When CuNiPTe2 in Cmc21 (lattice parameters set to PtCuPTe2 values) is calculated with PBEsol+DMFT, the electronic heat capacity coefficient γ is 6.490 mJ/(mol K²).

When Co4TiGe3 in I4/mmm is calculated with PBEsol+DMFT, the electronic heat capacity coefficient γ is 48.520 mJ/(mol K²).

When SnRh in Pnma (-1.2% equibiaxial strain in (100)) is calculated with PBEsol+DMFT, the electronic heat capacity coefficient γ is 1.818 mJ/(mol K²).

When CuSrO2 in Cmmm is calculated with PBEsol+DMFT, the electronic heat capacity coefficient γ is 2.772 mJ/(mol K²).

When Ni2Co in C2/m (-1% [010] uniaxial strain) is calculated with PBEsol+DMFT, the electronic heat capacity coefficient γ is 59.61 mJ/(mol K²).

We ran PBEsol+DMFT on ZnTi2O4 in Fd-3m (+1% biaxial strain in the (111) plane) and found that its electronic heat capacity coefficient γ is 26.012 mJ/(mol K²).

We ran PBEsol+DMFT on Rh2SrB2 in Fddd and found that its electronic heat capacity coefficient γ is 2.290 mJ/(mol K²).

When NiFeP in P-62m is calculated with PBEsol+DMFT, the electronic heat capacity coefficient γ is 26.748 mJ/(mol K²).

We ran PBEsol+DMFT on Fe2TeSeS2 in Pm and found that its electronic heat capacity coefficient γ is 1.860 mJ/(mol K²).

We ran PBEsol+DMFT on InTi2N in R-3m and found that its electronic heat capacity coefficient γ is 7.888 mJ/(mol K²).

We ran PBEsol+DMFT on NiIrYP2 in I-4m2 and found that its electronic heat capacity coefficient γ is 9.180 mJ/(mol K²).

We ran PBEsol+DMFT on Ti4FeNi in Cmmm and found that its electronic heat capacity coefficient γ is 19.488 mJ/(mol K²).

When CuAl2Ru2 in P2/c (2 + 2 superlattice) is calculated with PBEsol+DMFT, the electronic heat capacity coefficient γ is 9.270 mJ/(mol K²).

We ran PBEsol+DMFT on Ni3MgS4 in P-43m (lattice parameters set to MnNi3S4 values) and found that its electronic heat capacity coefficient γ is 18.344 mJ/(mol K²).

We ran PBEsol+DMFT on Co5Ru3 in Pmm2 and found that its electronic heat capacity coefficient γ is 78.096 mJ/(mol K²).

We ran PBEsol+DMFT on BiAgPd6 in P4/mmm and found that its electronic heat capacity coefficient γ is 6.384 mJ/(mol K²).

When Ru3TiO8 in Immm is calculated with PBEsol+DMFT, the electronic heat capacity coefficient γ is 43.57 mJ/(mol K²).

We ran PBEsol+DMFT on the (001) surface of TaRh in P4/nmm (6.0 Å film) and found that its electronic heat capacity coefficient γ is 8.076 mJ/(mol K²).

We ran PBEsol+DMFT on GaIr2Ti in I4/mmm (-3% [001] uniaxial strain) and found that its electronic heat capacity coefficient γ is 2.428 mJ/(mol K²).

When MoZr3 in Immm is calculated with PBEsol+DMFT, the electronic heat capacity coefficient γ is 9.844 mJ/(mol K²).

When the (10-10) surface of NiZn2Al6 in P-62m (6.0 Å film) is calculated with PBEsol+DMFT, the electronic heat capacity coefficient γ is 7.560 mJ/(mol K²).

We ran PBEsol+DMFT on Ti6O in P-31m (-1% equibiaxial strain in (11-20)) and found that its electronic heat capacity coefficient γ is 13.594 mJ/(mol K²).

We ran PBEsol+DMFT on GaRhCoMo in P4/nmm (periodic 1/1 multilayer) and found that its electronic heat capacity coefficient γ is 17.004 mJ/(mol K²).

When NbMoO5 in Pmma (on the lattice of IrMoO5) is calculated with PBEsol+DMFT, the electronic heat capacity coefficient γ is 7.098 mJ/(mol K²).

When In3Ni3Pd2 in P-62m is calculated with PBEsol+DMFT, the electronic heat capacity coefficient γ is 10.120 mJ/(mol K²).

When Cu8RuCoPt4 in P2/m is calculated with PBEsol+DMFT, the electronic heat capacity coefficient γ is 54.53 mJ/(mol K²).

We ran PBEsol+DMFT on La2NiLiSn4 in Amm2 (on the lattice of La2NiLiGe4) and found that its electronic heat capacity coefficient γ is 6.728 mJ/(mol K²).

We ran PBEsol+DMFT on AlRhCa2 in R3m and found that its electronic heat capacity coefficient γ is 6.512 mJ/(mol K²).

When Al2PtCo3Ir2 in Pmmm is calculated with PBEsol+DMFT, the electronic heat capacity coefficient γ is 54.920 mJ/(mol K²).

When Ti6In2N in P4/mmm is calculated with PBEsol+DMFT, the electronic heat capacity coefficient γ is 38.385 mJ/(mol K²).

When Mg2VSb3 in Cmcm is calculated with PBEsol+DMFT, the electronic heat capacity coefficient γ is 4.338 mJ/(mol K²).

We ran PBEsol+DMFT on ZnNiRuY2 in Imm2 (-1% equibiaxial strain in (001)) and found that its electronic heat capacity coefficient γ is 8.765 mJ/(mol K²).